pyrite-type PtO2 was studied in PET-MAD-S 1.6 (machine-learned potential), where its cell volume equals 119.2 Å³ and its number of atoms in the cell equals 12.
Li1 Te2 Y1 (P3m1) was studied in r²SCAN, where its volume of the conventional unit cell equals 126.8 Å³ and its number of formula units Z equals 1.
Within r²SCAN+D3(BJ), C16H16N2S4 (P-1) is found to have a conventional cell volume of 401.1 Å³, a number of atoms in the cell of 38 and a volume per atom of 10.56 Å³.
half-Heusler LiInSn was studied in r²SCAN, where its volume of the conventional unit cell (12 atoms) equals 302.1 Å³ and its volume per atom equals 25.18 Å³.